DFT results

r2SCAN gives rhombohedral BaAlF6 (R-3m) a Drude plasma frequency of 0.73 eV, a v_F,rms of 0.85 ×10⁵ m/s, a ρλ of 99.6 ×10⁻¹⁶ Ω m², a lowest free-carrier plasma energy of 0.44 eV, a maximum Drude plasma frequency of 0.83 eV and a resistivity scaling figure of merit ρλ for the best axis of 79.8 ×10⁻¹⁶ Ω m².